Crystal & Space group & Theory & Remark & Result \\
\hline
La$_2$Ce$_2$Al$_3$O$_{10}$ & I4/mmm & DFT (PBE) & - & volume of the unit cell (34 atoms) 397.8 Å³ \\
SrH$_2$Se$_2$ & C2/m & rev-vdW-DF2 & - & volume of the unit cell (Z = 2) 247.9 Å³ \\
Al$_2$C$_3$ & C2/m & DFT (r2SCAN) & - & volume of the unit cell (10 atoms) 90.63 Å³; volume per atom 9.063 Å³ \\
MnNi$_4$Cu$_3$ & P4/mmm & DFT-LDA & - & volume of the unit cell (8 atoms) 83.56 Å³ \\
MgSnO$_3$ & Cmcm & DFT (r2SCAN) & - & volume of the unit cell (Z = 4) 216.3 Å³ \\
wolframite-type ScNbO$_4$ & - & RPBE & - & volume of the unit cell 146.1 Å³; number of formula units Z 2 \\
Ag$_2$S$_4$O$_{13}$ & C2 & r2SCAN+rVV10 & - & volume of the unit cell (Z = 2) 592.0 Å³ \\
Cs2Hg3I8 & Cm & DFT (PBE) & it relaxed far from the starting structure & volume of the unit cell (26 atoms) 1366 Å³; volume per atom 52.54 Å³ \\
HfNi$_2$Si$_2$ & I4/mmm & DFT-LDA & - & volume of the unit cell (10 atoms) 129.4 Å³ \\
pyrochlore Gd$_2$Ru$_2$O$_7$ & - & DFT (r2SCAN) & - & volume of the unit cell (Z = 8) 1072 Å³ \\
CrAu$_4$ & C2/m & DFT (r2SCAN) & - & volume of the unit cell (Z = 2) 170.9 Å³; volume per atom 17.09 Å³ \\
Hf$_2$B$_3$C & Imm2 & DFT (r2SCAN) & - & volume of the unit cell (Z = 2) 114.7 Å³; volume per atom 9.560 Å³ \\